crystal	space group	method	energy above the ground-state hull [meV atom⁻¹]	cohesive energy Ec [eV per atom]	density of states at the Fermi energy [per eV per atom]	unrenormalized Sommerfeld coefficient γ0 [mJ/(mol K²)]	density ρ [g/cm3]	formation energy with SOC [eV per atom]
MgRh2IrB (magnesium rhodium iridium boride)	P4/mmm	r2SCAN	76	5.57	0.49	5.85	10.62	-0.381